Calculated properties

## orthorhombic ZnTiN2 in Pna21, 300 K
DFT (r2SCAN) results
lattice heat conductivity: 25 W m⁻¹ K⁻¹
lattice contribution to thermal conductivity in the isotopically pure limit: 26 W m⁻¹ K⁻¹
polycrystalline lattice thermal conductivity (100 nm grain size): 9.5 W m⁻¹ K⁻¹
lattice component of thermal diffusivity: 9.8 mm²/s
volumetric heat capacity at constant volume: 2.54 MJ/(m³ K)
heat-capacity-weighted anharmonic phonon linewidth as a percentage of frequency: 1.2

## CaHfO3 in R-3, at 600 K
DFT (r2SCAN) results
lattice thermal conductivity (κ_l) along [100]: 5.3 W m⁻¹ K⁻¹
b-axis lattice thermal conductivity: 5.3 W m⁻¹ K⁻¹
phonon thermal conductivity parallel to c: 3.8 W m⁻¹ K⁻¹

## hexagonal ordered LiTa0.5Nb0.5O2 in P-6m2, 300 K
DFT (r2SCAN) results
lattice thermal conductivity (κ_l) along [100]: 28 W m⁻¹ K⁻¹
b-axis lattice thermal conductivity: 28 W m⁻¹ K⁻¹
phonon thermal conductivity parallel to c: 4.1 W m⁻¹ K⁻¹

## coesite (SiO2), 600 K
DFT (r2SCAN) results
lattice heat conductivity: 4.4 W m⁻¹ K⁻¹
lattice contribution to thermal conductivity in the isotopically pure limit: 4.4 W m⁻¹ K⁻¹
polycrystalline lattice thermal conductivity (100 nm grain size): 3.8 W m⁻¹ K⁻¹
lattice component of thermal diffusivity: 1.5 mm²/s
volumetric heat capacity at constant volume: 3.01 MJ/(m³ K)
heat-capacity-weighted anharmonic phonon linewidth as a percentage of frequency: 2.9

## hexagonal AgCuAl2O4 in P-6m2, 600 K
DFT (r2SCAN) results
lattice thermal conductivity (κ_l) along [100]: 20 W m⁻¹ K⁻¹
b-axis lattice thermal conductivity: 20 W m⁻¹ K⁻¹
phonon thermal conductivity parallel to c: 13 W m⁻¹ K⁻¹

## triclinic Li2NiW2O8 in P-1, 300 K
r2SCAN+U results
lattice thermal conductivity (κ_l) along [100]: 6.0 W m⁻¹ K⁻¹
b-axis lattice thermal conductivity: 5.4 W m⁻¹ K⁻¹
phonon thermal conductivity parallel to c: 5.2 W m⁻¹ K⁻¹

## monoclinic CdSO4·H2O in P21/c, 300 K
DFT (r2SCAN) results
lattice heat conductivity: 1.5 W m⁻¹ K⁻¹
lattice contribution to thermal conductivity in the isotopically pure limit: 1.5 W m⁻¹ K⁻¹
polycrystalline lattice thermal conductivity (100 nm grain size): 1.3 W m⁻¹ K⁻¹
lattice component of thermal diffusivity: 0.68 mm²/s
volumetric heat capacity at constant volume: 2.21 MJ/(m³ K)

## CaYCuTeS2 in Cmcm, at 600 K
DFT (r2SCAN) results
lattice heat conductivity: 1.4 W m⁻¹ K⁻¹
lattice contribution to thermal conductivity in the isotopically pure limit: 1.4 W m⁻¹ K⁻¹
polycrystalline lattice thermal conductivity (100 nm grain size): 1.2 W m⁻¹ K⁻¹
lattice component of thermal diffusivity: 0.86 mm²/s
volumetric heat capacity at constant volume: 1.67 MJ/(m³ K)
heat-capacity-weighted anharmonic phonon linewidth as a percentage of frequency: 5.5

## zinc-blende Ge0.5Si0.5, 300 K
DFT (r2SCAN) results
lattice heat conductivity: 130 W m⁻¹ K⁻¹
lattice contribution to thermal conductivity in the isotopically pure limit: 200 W m⁻¹ K⁻¹
polycrystalline lattice thermal conductivity (100 nm grain size): 30 W m⁻¹ K⁻¹
lattice component of thermal diffusivity: 81 mm²/s
volumetric heat capacity at constant volume: 1.67 MJ/(m³ K)
heat-capacity-weighted anharmonic phonon linewidth as a percentage of frequency: 0.16

## monoclinic BaCu2(AsO4)2 in P21/c, 300 K
DFT (r2SCAN) results
lattice thermal conductivity (κ_l) along [100]: 1.7 W m⁻¹ K⁻¹
b-axis lattice thermal conductivity: 0.96 W m⁻¹ K⁻¹
phonon thermal conductivity parallel to c: 1.4 W m⁻¹ K⁻¹

## orthorhombic LiSi2N3 in Cmc21, 600 K
DFT (r2SCAN) results
lattice heat conductivity: 26 W m⁻¹ K⁻¹
lattice contribution to thermal conductivity in the isotopically pure limit: 26 W m⁻¹ K⁻¹
polycrystalline lattice thermal conductivity (100 nm grain size): 16 W m⁻¹ K⁻¹
lattice component of thermal diffusivity: 7.1 mm²/s
volumetric heat capacity at constant volume: 3.59 MJ/(m³ K)
heat-capacity-weighted anharmonic phonon linewidth as a percentage of frequency: 1.1

## trigonal Rb3V5O14 in P31m, 300 K
DFT (r2SCAN) results
lattice heat conductivity: 1.0 W m⁻¹ K⁻¹
lattice contribution to thermal conductivity in the isotopically pure limit: 1.0 W m⁻¹ K⁻¹
lattice component of thermal diffusivity: 0.52 mm²/s
volumetric heat capacity at constant volume: 1.97 MJ/(m³ K)

## NdBi2O4Br in P4/mmm, at 300 K
DFT (r2SCAN) results
lattice heat conductivity: 6.2 W m⁻¹ K⁻¹
lattice contribution to thermal conductivity in the isotopically pure limit: 6.2 W m⁻¹ K⁻¹
polycrystalline lattice thermal conductivity (100 nm grain size): 4.4 W m⁻¹ K⁻¹
lattice component of thermal diffusivity: 3.1 mm²/s
volumetric heat capacity at constant volume: 1.97 MJ/(m³ K)
heat-capacity-weighted anharmonic phonon linewidth as a percentage of frequency: 2.9

## orthorhombic CaGeS2 in Pmc21, 300 K
DFT (r2SCAN) results
lattice heat conductivity: 2.5 W m⁻¹ K⁻¹
lattice contribution to thermal conductivity in the isotopically pure limit: 2.5 W m⁻¹ K⁻¹
polycrystalline lattice thermal conductivity (100 nm grain size): 2.1 W m⁻¹ K⁻¹
lattice component of thermal diffusivity: 1.4 mm²/s
volumetric heat capacity at constant volume: 1.82 MJ/(m³ K)
heat-capacity-weighted anharmonic phonon linewidth as a percentage of frequency: 3.0

## monoclinic Gd4Al4O11 in Pm, 300 K
DFT (r2SCAN) results
lattice heat conductivity: 7.2 W m⁻¹ K⁻¹
lattice contribution to thermal conductivity in the isotopically pure limit: 7.3 W m⁻¹ K⁻¹
polycrystalline lattice thermal conductivity (100 nm grain size): 4.3 W m⁻¹ K⁻¹
lattice component of thermal diffusivity: 2.5 mm²/s
volumetric heat capacity at constant volume: 2.86 MJ/(m³ K)
heat-capacity-weighted anharmonic phonon linewidth as a percentage of frequency: 2.0

## chalcopyrite ZnSiAs2 in I-42d, at 600 K
DFT (r2SCAN) results
lattice heat conductivity: 9.9 W m⁻¹ K⁻¹
lattice contribution to thermal conductivity in the isotopically pure limit: 10 W m⁻¹ K⁻¹
polycrystalline lattice thermal conductivity (100 nm grain size): 4.8 W m⁻¹ K⁻¹
lattice component of thermal diffusivity: 5.3 mm²/s
volumetric heat capacity at constant volume: 1.88 MJ/(m³ K)
heat-capacity-weighted anharmonic phonon linewidth as a percentage of frequency: 1.2

## triclinic Co3Cr4(PO4)6 in P-1, 300 K
r2SCAN+U results
lattice thermal conductivity (κ_l) along [100]: 6.7 W m⁻¹ K⁻¹
b-axis lattice thermal conductivity: 5.8 W m⁻¹ K⁻¹
phonon thermal conductivity parallel to c: 5.8 W m⁻¹ K⁻¹

## BaGa2Te4 in P4/nbm, at 600 K
r2SCAN+rVV10 results
lattice thermal conductivity (κ_l) along [100]: 0.75 W m⁻¹ K⁻¹
b-axis lattice thermal conductivity: 0.75 W m⁻¹ K⁻¹
phonon thermal conductivity parallel to c: 1.4 W m⁻¹ K⁻¹

## orthorhombic Bi2NiO6 in Pnnm, 600 K
r2SCAN+U results
lattice thermal conductivity (κ_l) along [100]: 4.2 W m⁻¹ K⁻¹
b-axis lattice thermal conductivity: 8.9 W m⁻¹ K⁻¹
phonon thermal conductivity parallel to c: 4.7 W m⁻¹ K⁻¹

## orthorhombic NaOsO3 in Pnma, 600 K
DFT (r2SCAN) results
lattice thermal conductivity (κ_l) along [100]: 4.7 W m⁻¹ K⁻¹
b-axis lattice thermal conductivity: 4.6 W m⁻¹ K⁻¹
phonon thermal conductivity parallel to c: 4.8 W m⁻¹ K⁻¹

## α-Ni2P2O7 in P21/c, at 600 K
r2SCAN+U results
lattice heat conductivity: 2.9 W m⁻¹ K⁻¹
lattice contribution to thermal conductivity in the isotopically pure limit: 2.9 W m⁻¹ K⁻¹
polycrystalline lattice thermal conductivity (100 nm grain size): 2.4 W m⁻¹ K⁻¹
lattice component of thermal diffusivity: 0.86 mm²/s
volumetric heat capacity at constant volume: 3.32 MJ/(m³ K)
heat-capacity-weighted anharmonic phonon linewidth as a percentage of frequency: 3.6

## orthorhombic CaMnOS in Cmc21, 300 K
DFT (r2SCAN) results
lattice thermal conductivity (κ_l) along [100]: 6.6 W m⁻¹ K⁻¹
b-axis lattice thermal conductivity: 4.1 W m⁻¹ K⁻¹
phonon thermal conductivity parallel to c: 3.7 W m⁻¹ K⁻¹

## orthorhombic BaGeN2 in Cmce, 300 K
DFT (r2SCAN) results
lattice thermal conductivity (κ_l) along [100]: 4.1 W m⁻¹ K⁻¹
b-axis lattice thermal conductivity: 1.9 W m⁻¹ K⁻¹
phonon thermal conductivity parallel to c: 4.2 W m⁻¹ K⁻¹

## monoclinic SrP2O6 in P21/c, 300 K
DFT (r2SCAN) results
lattice heat conductivity: 1.8 W m⁻¹ K⁻¹
lattice contribution to thermal conductivity in the isotopically pure limit: 1.8 W m⁻¹ K⁻¹
polycrystalline lattice thermal conductivity (100 nm grain size): 1.6 W m⁻¹ K⁻¹
lattice component of thermal diffusivity: 0.95 mm²/s
volumetric heat capacity at constant volume: 1.89 MJ/(m³ K)
heat-capacity-weighted anharmonic phonon linewidth as a percentage of frequency: 2.7